Simulation summary

With DFT (r2SCAN), we obtain for Ni$_5$GeAs$_2$ (Immm, orthorhombic) an EFG tensor eigenvalue V$_{zz}$ for Ge of 6.83 ×10²¹ V/m², a (V$_{xx}$ − V$_{yy}$)/V$_{zz}$ at the Ge site of 0.13, an abs(C$_Q$) for Ge of 32.4 MHz, a highest NQR transition frequency for Ge of 5.39 MHz, an EFG tensor eigenvalue V$_{zz}$ for As of -10.5 ×10²¹ V/m² and a (V$_{xx}$ − V$_{yy}$)/V$_{zz}$ at the As site of 0.38.
Calculations on Sr2Mg3 (Cmce) with DFT (r2SCAN) yield an EFG tensor eigenvalue V$_{zz}$ for Sr of -1.78 ×10²¹ V/m², a (V$_{xx}$ − V$_{yy}$)/V$_{zz}$ at the Sr site of 0.84, an abs(C$_Q$) for Sr of 13.1 MHz and a highest NQR transition frequency for Sr of 2.06 MHz.
Calculations on Sc$_3$CoIn$_3$Ge$_2$ (P$\bar{6}$2m, hexagonal) with DFT (r2SCAN) yield an EFG tensor eigenvalue V$_{zz}$ for Ge of -7.65 ×10²¹ V/m², a (V$_{xx}$ − V$_{yy}$)/V$_{zz}$ at the Ge site of 0.00, an abs(C$_Q$) for Ge of 36.2 MHz and a highest NQR transition frequency for Ge of 6.04 MHz.
With DFT (r2SCAN), we obtain for InGeF$_7$ (P2$_1$, monoclinic) an EFG tensor eigenvalue V$_{zz}$ for In of 7.32 ×10²¹ V/m², a (V$_{xx}$ − V$_{yy}$)/V$_{zz}$ at the In site of 0.50, an abs(C$_Q$) for In of 137 MHz, a highest NQR transition frequency for In of 22.3 MHz, an EFG tensor eigenvalue V$_{zz}$ for Ge of -5.73 ×10²¹ V/m² and a (V$_{xx}$ − V$_{yy}$)/V$_{zz}$ at the Ge site of 0.13.